| formula | space group | method | remark | net magnetic moment [μB per formula unit] |
|---|---|---|---|---|
| RbOs(BO3)2 | R-3 | r2SCAN | - | 0.00 |
| Tb3Fe5O12 | Ia-3d | LDA | 4f moments left out | 5.0 |
| Co2AgCu | Cm | PBEsol | another spin order may be lower | 3.07 |
| Sc2MnFeO6 | R3 | revPBE | not the ground state | 7.01 |
| MgTa2N4 | Cc | B3LYP | - | 0.00 |
| NiAs-type NiBi | P63/mmc | r2SCAN | - | 0.00 |
| ilmenite-type NiTiO3 | - | HSE06+D3 | D3 may have made this false; in its own antiferromagnetic order | 0.00 |
| PbSnF8 | C2/m | r2SCAN | - | 0.00 |
| ilmenite-type TiMnO3 | - | PBEsol | not the ground state | 5.0 |
| PuGe3 | Pm-3m | OFR2 | not the ground state | 0.00 |
| DyAgAu4 | I-4m2 | r2SCAN | another spin order may be lower | 4.60 |
| Cs2BaSn6 | P-3m1 | r2SCAN | - | 0.00 |
| Zr2Zn | I4/mmm | r2SCAN | - | 0.00 |
| Fe4Ir2GaGe | P-4m2 | MVS | - | 11.95 |
| Ba3BN2I3 | Pmm2 | r2SCAN | - | 0.00 |
| SeO2 | P41212 | r²SCAN+rVV10 | - | 0.00 |
| Li6Ir2Sn | P6/mmm | r2SCAN | - | 0.00 |
| LiAg3Ir2O6 | C2/m | r2SCAN | - | 2.00 |
| AgZn7In16O32 | P-43m | r²SCANh | the magnetic order is undecided | 1.00 |
| CeAg3Sb2 | P-3m1 | HSE06 | another spin order may be lower | 1.01 |
| GdScO3 | Pmm2 | MS2 | another spin order may be lower | 7.0 |
| Hf5Ge2Si3O20 | I41/amd | r2SCAN | - | 0.00 |
| Ba2CrF6 | Cmce | HSE06 | - | 4.00 |
| Zr4Au2B | Fd-3m | PBEsol | - | 0.00 |